Q: What does hybrid DFT (HSE06) give for orthorhombic TaMoRuCo5 intermetallic (#38)?
A: The cell volume V (16 atoms) is 188.4 Å³ and the volume per atom is 11.78 Å³.

Q: What does DFT (r2SCAN) give for VCoSb (F-43m)?
A: The cell volume is 196.3 Å³, the number of atoms in the cell is 12 and the volume per atom is 16.36 Å³.

Task: estimate the DFT (r2SCAN) result for tetragonal Ce2CoCu3Si4 (cerium cobalt copper silicide) (#134).
Answer: unit cell volume (Z = 2) 323.4 Å³

Q: What does PET-OMAD-S (machine-learned potential) give for monoclinic Ag2ZnGeSe2S2 (#5)?
A: The cell volume V (Z = 2) is 358.8 Å³ and the volume per atom is 22.43 Å³.

Task: estimate the r²SCAN+rVV10 result for monoclinic HgNiSe2 (mercury nickel selenide) (#12).
Answer: unit-cell volume 3038 Å³ and number of formula units Z 36

Task: estimate the DFT (PBEsol) result for monoclinic In4GaAs2Sb3 (#8).
Answer: conventional cell volume (20 atoms) 615.0 Å³ and volume per atom 30.75 Å³

Task: estimate the r²SCAN+rVV10 result for tetragonal K2TiBrCl5 (#107).
Answer: cell volume 470.3 Å³ and number of formula units Z 2

Task: estimate the DFT (r2SCAN) result for Ta3W3C2N (P3).
Answer: unit cell volume 117.0 Å³ and number of formula units Z 1